At the r2SCAN+SOC level, the (11-20) facet of AgCu3Al3 intermetallic (space group R3m) (thickness t = 6.9 Å) shows a WF of 4.21 eV.
According to r2SCAN+rVV10, 80.2In2O3–19.8HfO2 glass (mol%) (remark: a learned potential made the glass) has a harmonic heat capacity at 100 K of 0.158 J/(g K), a harmonic heat capacity at 150 K of 0.228 J/(g K), a harmonic heat capacity at 200 K of 0.281 J/(g K), a harmonic heat capacity at 250 K of 0.319 J/(g K), a harmonic heat capacity at room temperature of 0.346 J/(g K) and a harmonic heat capacity at 400 K of 0.379 J/(g K).
According to r2SCAN+rVV10, rubidium aluminum thorium selenide (RbAlThSe4) (space group P2_1/m) has a mean atoms-in-molecules (AIM) charge on Rb of 0.83 e, a mean atoms-in-molecules (AIM) charge on Al of 2.23 e, a mean atoms-in-molecules (AIM) charge on Th of 2.27 e and a mean atoms-in-molecules (AIM) charge on Se of -1.33 e.
According to DD-RSH-CAM, a F atom occupying a Se lattice site (F_Se) in 3R-tungsten diselenide (crystallographic site 3a located at 0, 0, 0.25) has a donor level (+/0) above E_v of 0.82 eV, a donor level (+/0) below E_c of 0.72 eV, an acceptor level (0/−) above E_v of 1.48 eV and an acceptor level (0/−) below E_c of 0.07 eV.
At the r2SCAN+rVV10 level, NbBO4 (100) (I4_1/amd) on top of CuScO2 (10-10) (P6_3/mmc) shows a work of separation of 1.41 J m-2, a shortest interfacial contact distance of 1.82 angstrom and an interface dipole potential step ΔV of 1.61 eV.
At the r2SCAN+rVV10 level, C10H10OS (space group P-1) shows a mean atoms-in-molecules (AIM) charge on O of -1.17 e and a mean atoms-in-molecules (AIM) charge on S of 0.04 e.
According to r²SCAN, the (100) surface of W4Mo5 (space group I4/mmm) (ending in 3 Mo over W2Mo and, on the other side, ending in W2Mo over W2Mo) has an averaged surface energy E_surf of 3.81 J m-2 and a directionally averaged mean tensile surface stress f of 2.7 N/m.
According to r²SCAN, Fe3Si (triiron silicide) (space group Pm-3n) has a density of states at the Fermi energy of 0.39 per eV per atom.
According to r2SCAN+rVV10, CeBr2Cl6 (space group C2/c) has a minimum Br–Cl interatomic distance of 2.39 angstrom and a minimum Ce–Cl interatomic distance of 2.49 angstrom.
According to r2SCAN+rVV10, PtPd5As (space group P4/mmm) has a density of electronic states g(E) within roughly 0.2 eV on either side of the Fermi level of 0.612 states/eV per atom.
According to RPBE, β-K2SO4-type thallium selenate (remark: it relaxed far from the starting structure) has a computed band gap of 3.73 eV.
At the r2SCAN+U level, magnesium aluminum vanadium oxide (MgAl4VO8) (space group R3m) shows a ⟨V_Bader⟩(Mg) of 4.9 Å3, a ⟨V_Bader⟩(Al) of 3.4 Å3, a ⟨V_Bader⟩(V) of 9.2 Å3 and a ⟨V_Bader⟩(O) of 13.3 Å3.
At the EAM (force field) level, PtCu5 (space group P2/m) shows a cell volume per atom of 11.7 Å^3/atom.
At the r²SCAN level, scandium hafnium nitride (Sc4HfN4) (space group R-3m) shows a cell volume per atom of 12.9 Å^3/atom.
According to r²SCAN, Ti2Pd6Cu intermetallic (space group Fmmm) has a minimum Ti–Pd interatomic distance of 2.52 angstrom and a minimum Pd–Cu interatomic distance of 2.62 angstrom.
At the PBEsol level, InAsO4 (indium arsenate) (space group C222_1) (remark: doubtful: it relaxed to a cell whose proportions differ from the given one's by over 8%) shows a cell volume per atom of 14.8 Å^3/atom.